First-principles data

Sc2WFe3 (P63/mmc)
functional: r2SCAN meta-GGA
remark: metallic, and in good metals electrons carry most of the heat
Pugh's ratio B/G: 2.45
longitudinal elastic wave velocity (vl): 4.87 km/s
transverse sound velocity: 2.51 km/s
average sound speed v_avg: 2.81 km/s
Debye temperature: 336 K
minimum lattice thermal conductivity: 0.89 W/(m K)

cubic N1 S1 Sn2 Sr6 (Fm-3m, cubic)
functional: r2SCAN+rVV10
remark: metallic, and in good metals electrons carry most of the heat
Pugh's ratio B/G: 1.54
longitudinal elastic wave velocity (vl): 4.29 km/s
transverse sound velocity: 2.53 km/s
average sound speed v_avg: 2.80 km/s
Debye temperature: 264 K
minimum lattice thermal conductivity: 0.52 W/(m K)

Zr4Cu2O (Fd-3m)
functional: r2SCAN meta-GGA
remark: metallic, and in good metals electrons carry most of the heat
Pugh's ratio B/G: 2.24
longitudinal elastic wave velocity (vl): 5.61 km/s
transverse sound velocity: 2.97 km/s
average sound speed v_avg: 3.32 km/s
Debye temperature: 388 K
minimum lattice thermal conductivity: 0.99 W/(m K)

tetragonal B4 Ir4 Nd1 (P4₂/n, tetragonal)
functional: r2SCAN meta-GGA
remark: metallic, and in good metals electrons carry most of the heat
Pugh's ratio B/G: 2.84
longitudinal elastic wave velocity (vl): 5.16 km/s
transverse sound velocity: 2.53 km/s
average sound speed v_avg: 2.84 km/s
Debye temperature: 360 K
minimum lattice thermal conductivity: 1.0 W/(m K)

tetragonal In1 Mg5 Rh4 (P4/mmm, tetragonal)
functional: r2SCAN meta-GGA
remark: metallic, and in good metals electrons carry most of the heat
Pugh's ratio B/G: 1.79
longitudinal elastic wave velocity (vl): 4.94 km/s
transverse sound velocity: 2.80 km/s
average sound speed v_avg: 3.11 km/s
Debye temperature: 367 K
minimum lattice thermal conductivity: 0.92 W/(m K)

YPdAl3 (Pnma)
functional: r2SCAN meta-GGA
remark: metallic, and in good metals electrons carry most of the heat
Pugh's ratio B/G: 1.84
longitudinal elastic wave velocity (vl): 5.91 km/s
transverse sound velocity: 3.32 km/s
average sound speed v_avg: 3.69 km/s
Debye temperature: 414 K
minimum lattice thermal conductivity: 0.99 W/(m K)

orthorhombic P1 Pt8 Y2 (Amm2, orthorhombic)
functional: r2SCAN meta-GGA
remark: metallic, and in good metals electrons carry most of the heat
Pugh's ratio B/G: 2.87
longitudinal elastic wave velocity (vl): 4.18 km/s
transverse sound velocity: 2.04 km/s
average sound speed v_avg: 2.29 km/s
Debye temperature: 261 K
minimum lattice thermal conductivity: 0.67 W/(m K)

tetragonal Cr1 Ga1 O6 Rh1 (P4₂nm, tetragonal)
functional: r2SCAN meta-GGA
Pugh's ratio B/G: 2.33
longitudinal elastic wave velocity (vl): 7.82 km/s
transverse sound velocity: 4.08 km/s
average sound speed v_avg: 4.57 km/s
Debye temperature: 633 K
minimum lattice thermal conductivity: 1.9 W/(m K)

tetragonal Co1 Pr1 Si1 (P4/nmm, tetragonal)
functional: r2SCAN meta-GGA
remark: metallic, and in good metals electrons carry most of the heat
Pugh's ratio B/G: 1.55
longitudinal elastic wave velocity (vl): 4.18 km/s
transverse sound velocity: 2.46 km/s
average sound speed v_avg: 2.73 km/s
Debye temperature: 302 K
minimum lattice thermal conductivity: 0.70 W/(m K)

rhombohedral C1 P3 S3 Y8 (R-3m, rhombohedral)
functional: r2SCAN meta-GGA
remark: metallic, and in good metals electrons carry most of the heat
Pugh's ratio B/G: 1.47
longitudinal elastic wave velocity (vl): 6.11 km/s
transverse sound velocity: 3.65 km/s
average sound speed v_avg: 4.04 km/s
Debye temperature: 424 K
minimum lattice thermal conductivity: 0.93 W/(m K)

trigonal Al1 F6 Fe1 (P-31c, trigonal)
functional: r2SCAN+U
Pugh's ratio B/G: 1.07
longitudinal elastic wave velocity (vl): 6.01 km/s
transverse sound velocity: 3.88 km/s
average sound speed v_avg: 4.25 km/s
Debye temperature: 569 K
minimum lattice thermal conductivity: 1.5 W/(m K)

orthorhombic B4 Ba2 Ir2 Rh3 (Fmmm, orthorhombic)
functional: r2SCAN meta-GGA
remark: metallic, and in good metals electrons carry most of the heat
Pugh's ratio B/G: 1.91
longitudinal elastic wave velocity (vl): 5.16 km/s
transverse sound velocity: 2.86 km/s
average sound speed v_avg: 3.19 km/s
Debye temperature: 384 K
minimum lattice thermal conductivity: 0.99 W/(m K)

triclinic Fe10 O11 (P-1, triclinic)
functional: r2SCAN+U
Pugh's ratio B/G: 2.40
longitudinal elastic wave velocity (vl): 6.80 km/s
transverse sound velocity: 3.52 km/s
average sound speed v_avg: 3.94 km/s
Debye temperature: 539 K
minimum lattice thermal conductivity: 1.6 W/(m K)

rhombohedral Ca3 Fe1 O6 Rh1 (R-3c, rhombohedral)
functional: r2SCAN+U
Pugh's ratio B/G: 2.02
longitudinal elastic wave velocity (vl): 6.87 km/s
transverse sound velocity: 3.75 km/s
average sound speed v_avg: 4.19 km/s
Debye temperature: 547 K
minimum lattice thermal conductivity: 1.5 W/(m K)

cubic Hf1 Mo1 Pd1 Zr1 (F-43m, cubic)
functional: r2SCAN meta-GGA
remark: metallic, and in good metals electrons carry most of the heat
Pugh's ratio B/G: 2.34
longitudinal elastic wave velocity (vl): 4.88 km/s
transverse sound velocity: 2.55 km/s
average sound speed v_avg: 2.85 km/s
Debye temperature: 323 K
minimum lattice thermal conductivity: 0.81 W/(m K)

Zr2Ni3AuAl2 (P3m1)
functional: r2SCAN meta-GGA
remark: metallic, and in good metals electrons carry most of the heat
Pugh's ratio B/G: 2.10
longitudinal elastic wave velocity (vl): 5.63 km/s
transverse sound velocity: 3.04 km/s
average sound speed v_avg: 3.39 km/s
Debye temperature: 406 K
minimum lattice thermal conductivity: 1.1 W/(m K)